DFT results

Crystal; Symmetry; Method; Remark; Result
CrNi₅Zn₄; P4/mmm; r²SCAN; -; "unit cell volume 114.0 Å³; number of atoms in the cell 10"
Mo2W5; R-3m; PET-OMAD-S (machine-learned potential); -; "unit cell volume (hexagonal axes) 327.6 Å³; number of atoms in the cell 21"
KCu₃S₂; C2/m; revPBE+D3; -; "unit cell volume 401.5 Å³; number of atoms in the cell 24; volume per atom 16.73 Å³"
ordered In₀.₅Ga₀.₅P; R3m; TM; -; unit cell volume (hexagonal axes, 24 atoms) 544.7 Å³
Sn₂Sb₂Te₄S; P3̄m1; HSE06+D3; -; "unit cell volume (Z = 1) 259.7 Å³; volume per atom 28.86 Å³"
ZrPdAg; P4/nmm; r2SCAN+SOC; -; unit cell volume (6 atoms) 109.4 Å³
Mn3(BO3)2; R-3; r2SCAN+U; -; unit cell volume (hexagonal axes, 33 atoms) 340.6 Å³
SBr; Aea2; r2SCAN+rVV10; doubtful: it relaxed to a cell whose proportions differ from the given one's by over 8%; "unit cell volume 456.5 Å³; number of atoms in the cell 16; volume per atom 28.53 Å³"